Hf2Si3C2Ge3 (R3m, no. 160); r²SCAN; unit cell volume (hexagonal axes): 533.4 Å³; number of formula units Z: 3
RbKH2I4 (I422); GGA-PBEsol; cell volume V: 561.3 Å³; number of atoms in the cell: 16
rhombohedral graphite (C) (R-3m); vdW-DF2; unit cell volume (hexagonal axes): 56.09 Å³; number of atoms in the cell: 6
Ir2RuW (I-4m2, no. 119); HSE12s; conventional cell volume (8 atoms): 112.5 Å³
Mn6Mg17Ca6 (Fm-3m, no. 225); GGA-PBE; cell volume: 2798 Å³; number of atoms in the cell: 116
TiGe2O6 (P-31m, no. 162); SevenNet-0 (machine-learned potential); cell volume V (Z = 1): 89.27 Å³; volume per atom: 9.919 Å³
NbWCd2N4 (P-6m2, no. 187); GGA-PBEsol; conventional cell volume (8 atoms): 92.19 Å³; volume per atom: 11.52 Å³
NiPtZr2 (P4/mmm, no. 123); PET-OMat-S (machine-learned potential); unit cell volume: 70.82 Å³; number of atoms in the cell: 4; volume per atom: 17.71 Å³
HgRb2Se2 (Ibam, no. 72); GGA-PBE; unit cell volume: 744.4 Å³; number of formula units Z: 4
cubic ReO3; GAM; cell volume V (Z = 1): 53.08 Å³
Hf3VNi4 (P4/mmm); r²SCAN (remark: doubtful); cell volume V: 119.3 Å³; number of atoms in the cell: 8
MgLiCsH4 (R3m, no. 160); r²SCAN; unit-cell volume (hexagonal axes, Z = 12): 1287 Å³
Fe2O3 (R-3c); CHGNet 0.3.0 (machine-learned potential); conventional cell volume (hexagonal axes): 320.1 Å³; number of atoms in the cell: 30
1T-HfS2 (P-3m1, no. 164); optB88-vdW; volume of the unit cell: 66.97 Å³; number of atoms in the cell: 3
RhNiYSi2 (I-4m2, no. 119); r²SCAN; unit cell volume: 155.6 Å³; number of formula units Z: 2
AlNi2Ti (P6_3/mmc, no. 194); r²SCAN; cell volume V (8 atoms): 104.4 Å³